Al2AgNiRu (space group I4mm, #107) ((001) biaxial strain, ε_∥ = +2.25%, ε_⊥ = 0) was studied in r2SCAN+rVV10, where its energy relative to the unstrained structure equals 15.82 meV atom⁻¹ and its avg. in-plane stress (+ = tension) equals 7.941 GPa.

PtScGe (space group P63mc, #186) was studied in r2SCAN, where its wavelength of the dip in reflectivity equals 700 nm and its reflectance at the dip equals 34 %.

Al2Ag4TiSc (space group P4/mmm, #123) was studied in r2SCAN, where its perceptual lightness L* equals 71, its a* value equals -1, its CIE b* equals 0.00 and its C* value in CIELAB color space equals 1.

Within r2SCAN + SOC, hole transport in YO4N (space group Pcca, #54) is found to have a peak thermoelectric power factor per relaxation time at 300 K of 33 ×10¹⁰ W/(m K² s), a peak thermoelectric power factor per relaxation time at 600 K of 40 ×10¹⁰ W/(m K² s) and a peak thermoelectric power factor per relaxation time at 900 K of 39 ×10¹⁰ W/(m K² s).

Al_i migration in ordered In0.5Al0.5Sb (space group P-4m2, #115) (ion charge: 3, path: the easiest) was studied in HSE06 on a learned potential's paths, where its migration energy barrier equals 0.77 eV.

Within HSE06, NiFe2 (space group Fd-3m, #227) (remark: doubtful) is found to have an average volume per atom of 12.5 A^3/atom.

YW2Si2 (space group I4/mmm) was studied in r2SCAN, where its Y 4d orbital occupancy per atom equals 2.2, its band center ε_4d − E_F of occupied Y states equals -3.07 eV, its W 5d orbital occupancy per atom equals 5.1, its band center ε_5d − E_F of occupied W states equals -3.13 eV, its Si 3p orbital occupancy per atom equals 3.0 and its band center ε_3p − E_F of occupied Si states equals -4.12 eV.

Within r2SCAN+rVV10, SnBi2Tl2S6 (space group P-31m, #162) is found to have a minimum tin–sulfur bond distance d_min of 2.59 Å, a minimum bismuth–sulfur bond distance d_min of 2.82 Å and a minimum thallium–sulfur bond distance d_min of 3.25 Å.

Within r2SCAN, ordered Sb2Te1.5Se1.5 (space group Cm, #8) is found to have an E_f of -0.21 eV/atom.

Within r2SCAN, Ti2V11 (space group R-3m) is found to have a ħω_p of 2.37 eV, a √⟨v_F²⟩ of 1.71 ×10⁵ m/s, a resistivity–mean free path product (ρλ) of 16.8 ×10⁻¹⁶ Ω m², a minimum plasma energy ħω_p of 1.80 eV, a maximum plasma frequency of 2.61 eV and a product of bulk resistivity and mean free path (ρ_0λ) along the optimal axis of 14.4 ×10⁻¹⁶ Ω m².

Within r2SCAN, a (100)-oriented ordered PbS0.4Se0.6 surface (space group Immm, #71) (8.5 Å thick film) is found to have an E_vac − E_VBM of 4.89 eV.

Y2VO4(PO4) (space group I-4m2) (at 600 K) was studied in r2SCAN, where its cubic anharmonic force as a percentage of the harmonic force at classical thermal displacements equals 19, its percentage share of four-phonon interactions in the scattering of heat-conducting phonons equals 11 and its off-diagonal contribution to lattice thermal conductivity in percent equals 12.

Sn2In3NiCa3 (space group P-62m, #189) was studied in r2SCAN, where its average volume per atom equals 24.7 A^3/atom.

CuP2O6 (space group C2/c, #15) was studied in r2SCAN, where its minimum phosphorus–oxygen bond distance d_min equals 1.48 Å and its minimum copper–oxygen bond distance d_min equals 1.92 Å.

CuTlF3 (space group I4/mcm, #140) was studied in r2SCAN, where its distance to the convex hull equals 0.0 meV atom⁻¹, its E_coh equals 3.63 eV/atom, its mass density equals 7.50 g/cc and its E_form (SOC) equals -1.871 eV/atom.

Er2HoLi3Se6 (space group C2/m, #12) was studied in HSE06 (remark: 4f levels left out), where its calculated bandgap equals 2.41 eV.